First-principles data

crystal, symmetry, method, cell volume [Å³], number of formula units Z
orthorhombic CNTi₃V, "Imm2, no. 44", MACE-MPA-0 (machine-learned potential), 151.7, 2